Simulation summary

1. ZrTi2PdSi4 in Pm, No. 6, +1.6% biaxial strain in the (010) plane: DFT-r2SCAN longest distance from Ti to its first shell of neighbours 3.042 Å, strain normal to the (010) plane -1.339 %
2. Ti2Ru7 in Fmmm, No. 69: DFT-r2SCAN longest distance from Ti to its first shell of neighbours 3.237 Å